r2SCAN+D3(BJ)-ATM run on tetragonal Al₂RuTi₃ (P4/mmm, no. 123) finished: unit cell volume (Z = 1) = 91.47 Å³
PBE+U run on triclinic Fe₄GeO₈ (P-1, no. 2) finished: unit cell volume = 153.0 Å³, number of formula units Z = 1
PET-OMAD-S (machine-learned potential) run on AuCu (R-3m) finished: conventional cell volume (hexagonal axes) = 86.94 Å³, number of atoms in the cell = 6, volume per atom = 14.49 Å³
r2SCAN+SOC run on tetragonal Ru₃Ta₈Zn (P4/mmm, no. 123) finished: unit cell volume = 197.9 Å³, number of formula units Z = 1
LDA+SOC run on Zn5SSe2Te2 (I4mm) finished: cell volume V = 404.3 Å³, number of formula units Z = 2
DFT-r2SCAN run on La3Nb2Ge2 (P2/m) finished: volume of the conventional unit cell (Z = 11) = 2016 Å³
Stillinger-Weber (force field) run on orthorhombic Cd₃HgTe₄ (Pmm2, no. 25) finished: conventional cell volume = 271.3 Å³, number of formula units Z = 1, volume per atom = 33.91 Å³
DFT-PBEsol run on tetragonal AsIn₄N₂P (P-42m, no. 111) finished: unit cell volume (8 atoms) = 164.6 Å³
DFT-r2SCAN run on rhombohedral At₂CsKSe₆ (R3, no. 146) finished: unit-cell volume (hexagonal axes) = 1462 Å³, number of atoms in the cell = 30
MACE-MPA-0 (machine-learned potential) run on tetragonal CrErO₄ (I4₁/a, no. 88) finished: unit cell volume (24 atoms) = 283.3 Å³
rev-vdW-DF2 run on cubic germanium telluride finished: unit cell volume (Z = 4) = 214.7 Å³
PET-OMat-S (machine-learned potential) run on tetragonal ErMg₂ (I4₁/amd, no. 141) finished: unit cell volume = 303.4 Å³, number of atoms in the cell = 12, volume per atom = 25.28 Å³
r2SCAN+U run on Na2CaMnF6 (R3) finished: cell volume (hexagonal axes, Z = 3) = 413.4 Å³
DFT-PBEsol run on BiSbNb2O8 (I-4) finished: conventional cell volume (Z = 2) = 308.7 Å³, volume per atom = 12.86 Å³
DFT-PBEsol run on cubic CCdZr₃ (Pm-3m, no. 221) finished: volume of the conventional unit cell = 92.52 Å³, number of atoms in the cell = 5
DFT-r2SCAN run on tetragonal Al₂Ba₃La₂O₁₁ (I4mm, no. 107) finished: unit cell volume (Z = 2) = 504.0 Å³